Q: What does HSE12 give for Ag2CuNiIn4 (P-6m2) (2 + 2 superlattice)?
A: The computed electronic band gap is 0.0 eV.

Task: estimate the AM05 result for Pb3 S4 Sr1 (#166).
Answer: computed electronic band gap 0.8 eV

Task: estimate the HSE06 result for Ba1 K4 O12 U3 (#229).
Answer: computed electronic band gap 3.9 eV

Task: estimate the HSE06 result for Ca4 N8 Pu1 Zr3 (#166).
Answer: computed electronic band gap 1.2 eV

Q: What does SOGGA11 give for InSbSeTe2 (R-3m) (R-3m order with 0% unlike pairs)?
A: The computed electronic band gap is 0.0 eV.

Q: What does PBEsol+DMFT give for Ba2 F2 Nb2 O1 Se2 (#139)?
A: The computed electronic band gap is 0.0 eV.

Q: What does EV93 give for ordered In0.5Ga0.5S0.5Se0.5(1 0 0) (#10) (9.4 Å film)?
A: The computed electronic band gap is 0.0 eV.

Task: estimate the HSE06 result for Gd3Fe5O12 (Ia-3d).
Answer: computed electronic band gap 3.2 eV

Q: What does HSE06 give for Cs2RbSrF5 (Immm)?
A: The computed electronic band gap is 7.1 eV.

Task: estimate the r²SCAN+rVV10 result for Cl6 Cs2 Eu1 Rb1 (#166).
Answer: computed electronic band gap 0.5 eV

Task: estimate the HSE06 result for ordered AlP0.8As0.2 (#82).
Answer: computed electronic band gap 2.2 eV

Task: estimate the HSE06 result for BaPt2ZnSn (I-4m2).
Answer: computed electronic band gap 0.0 eV

Q: What does HSE06 give for Ca1 Ra1 Sn1 (#62)?
A: The computed electronic band gap is 0.6 eV.

Q: What does DD-r²SCANH give for PbMgSe2 (Pmc21)?
A: The computed electronic band gap is 2.7 eV.

Q: What does r²SCAN give for As6 Co7 Mg4 (#229)?
A: The computed electronic band gap is 0.0 eV.

Q: What does r²SCAN give for Ca1 Cu1 Sn2 (#71)?
A: The computed electronic band gap is 0.0 eV.